crystal, symmetry, case, theory, remark, dissociative adsorption barrier of gas-phase H2S (RPBE) [eV]
Tb5Pd2Sb, I4/mcm, (001) slab, RPBE, "on the Sb side of (001), with the saddle 0.29 eV below the gas", 0.00